First-principles data

At the r²SCAN level, iridium monoboride (IrB) in No. 187 shows a conventional cell volume of 21.52 Å³, a number of atoms in the cell of 2 and a volume per atom of 10.76 Å³.